Calculated properties

tetragonal TlPaOS2 [P4/mmm] was studied in r2SCAN, where its volume of the conventional unit cell equals 120.3 Å³ and its number of atoms in the cell equals 5. monoclinic Ca4Ni19In5 [Pm] was studied in PBE, where its unit cell volume equals 417.5 Å³ and its number of atoms in the cell equals 28. monoclinic Li2CoF5 [C2/m] was studied in r²SCAN+U, where its unit-cell volume (16 atoms) equals 176.3 Å³. trigonal Cd2Hg2STe3 [P3m1] was studied in HSE06, where its cell volume equals 263.1 Å³ and its number of formula units Z equals 1. Within PBEsol, rhombohedral Ga6AlN6Sb [R3m] is found to have a unit cell volume (hexagonal axes, 42 atoms) of 555.3 Å³ and a volume per atom of 13.22 Å³. Within HSE06, rhombohedral ZnIn4Sb4S [R3m] is found to have a volume of the conventional unit cell (hexagonal axes, Z = 3) of 971.7 Å³ and a volume per atom of 32.39 Å³. orthorhombic Ca3SiO [Imma] was studied in SevenNet-0 (machine-learned potential), where its cell volume V (20 atoms) equals 422.8 Å³. tetragonal Na2LiBN2 [P42/mnm] was studied in PBE, where its volume of the conventional unit cell equals 157.1 Å³ and its number of formula units Z equals 2. rhombohedral HgInSe [R-3m] was studied in r²SCAN+rVV10, where its unit cell volume (hexagonal axes, 18 atoms) equals 554.6 Å³ and its volume per atom equals 30.81 Å³. cubic double perovskite Ba2YNbO6 was studied in PBE, where its unit cell volume equals 615.0 Å³ and its number of formula units Z equals 4. Within r2SCAN, monoclinic CsLiTeBr4Cl2 [C2] is found to have a volume of the unit cell (18 atoms) of 665.6 Å³. orthorhombic Au4Sn3Sb [Pmm2] was studied in HSE06, where its unit cell volume equals 177.5 Å³ and its number of atoms in the cell equals 8. Within PBE+D3(BJ), orthorhombic ordered W0.25Mo0.75S2 [Cmcm] is found to have a unit cell volume of 830.6 Å³ and a number of atoms in the cell of 48. MgLa2Li3Al4 [P-4m2] was studied in PET-OMAD-S (machine-learned potential), where its volume of the unit cell equals 213.5 Å³ and its number of formula units Z equals 1. orthorhombic Sr2Au [Pnnm] was studied in MACE-MPA-0 (machine-learned potential), where its unit-cell volume (Z = 2) equals 252.2 Å³ and its volume per atom equals 42.03 Å³. monoclinic CoZnSi [P21/m] was studied in r2SCAN, where its cell volume V equals 80.77 Å³ and its number of atoms in the cell equals 6. orthorhombic Mg2CrSeO8 [Amm2] was studied in PBE+U, where its conventional cell volume (24 atoms) equals 306.8 Å³. Ac6PtTe5 [C2/m] was studied in vdW-DF-cx, where its volume of the conventional unit cell (Z = 2) equals 855.4 Å³. Within AM05, hexagonal YAg5 [P6/mmm] is found to have a cell volume V of 119.1 Å³ and a number of atoms in the cell of 6. monoclinic FeCoAs2 [P21/m] was studied in r2SCAN, where its volume of the unit cell equals 107.8 Å³ and its number of atoms in the cell equals 8. Within LDA, orthorhombic ScZr5Cu2Ga2Si7S2 [Pmmn] is found to have a unit-cell volume (Z = 2) of 604.6 Å³. Within r2SCAN, half-Heusler HfPtSn is found to have a conventional cell volume (Z = 4) of 254.6 Å³ and a volume per atom of 21.22 Å³. Within PBE, tetragonal ordered PbSe0.5Te0.5 [P-4m2] is found to have a unit cell volume (4 atoms) of 179.5 Å³ and a volume per atom of 44.87 Å³. orthorhombic Sc2NbVO8 [Amm2] was studied in GAM, where its unit-cell volume equals 339.8 Å³ and its number of formula units Z equals 2.